Computed values

Q: What does r²SCAN+U give for FeAcSbO₆ [P3̄1c]?
A: The electron effective mass is 1.20 mₑ.

Task: estimate the r²SCAN+rVV10 result for AlHfZrTiOx glass (Al:Hf:Zr:Ti = 52:24:16:8) (remark: a learned potential made the glass).
Answer: cv (harmonic, 500 K) 0.570 J g⁻¹ K⁻¹ and cv (harmonic, 600 K) 0.595 J g⁻¹ K⁻¹

Q: What does r2SCAN give for PdCuRb₂F₆ [I4/mmm]?
A: The energy separation to the next valence band of the same spin is 0.37 eV.

Q: What does r2SCAN give for CoCa₂Si₂ [C2/m]?
A: The DOS at EF is 0.44 per eV per atom.

Q: What does r2SCAN give for HfMg₄Ge₃O₁₂ [P1̄] (remark: without LO-TO splitting)?
A: The highest-frequency Γ mode without LO–TO splitting is 810 cm⁻¹.

Task: estimate the r²SCAN+rVV10 with HSE06 band edges result for an orthorhombic YCrO₃(110)/rhombohedral Ga₂O₃(101̄1) heterostructure.
Answer: VBO (YCrO₃ relative to Ga₂O₃) 1.09 eV and CBO (YCrO₃ relative to Ga₂O₃) 0.886 eV

Q: What does r2SCAN give for Na₂TeO₄ [I4̄2m]?
A: The lowest zone-centre optic mode frequency (negative when imaginary) is 118.8 cm⁻¹, the average ε∞ is 2.245, the long-wavelength index of refraction (isotropic average) is 1.498 and the ne − no is 0.012.

Task: estimate the r²SCAN+U result for Pd₃NiCaO₈ [R3̄m] (at 600 K).
Answer: percentage ratio of third-order to harmonic forces under classical thermal sampling 19, Γ_4ph as a percentage of Γ_total for heat-carrying phonons 10 and percentage contribution of tunneling to thermal conductivity 6

Task: estimate the PET-OMat-S (machine-learned potential) result for CoScSi [P4/nmm].
Answer: C44 61.02 GPa, VRH Poisson's ratio 0.254, polycrystalline P-wave velocity 6.742 km/s, polycrystalline transverse sound velocity 3.874 km/s and θD from elastic constants 516.9 K

Q: What does HSE06 give for La₃MgN [Pmmm] (remark: without LO-TO splitting)?
A: The highest-frequency Γ mode without LO–TO splitting is 302 cm⁻¹.

Q: What does r2SCAN give for MoWNb [I4mm]?
A: The shear elastic modulus is 113 GPa, the Young's modulus E is 296 GPa, the lateral contraction ratio ν is 0.31, the crystal density is 12.6 g/cm^3, the bulk modulus is 254 GPa and the elastic anisotropy (universal index) is 0.19.

Q: What does r2SCAN give for Ru₅Ta₂Ge [Pbam]?
A: The real part of the dielectric function at 633 nm is 16 and the optical dielectric constant (imaginary part, 633 nm) is 22.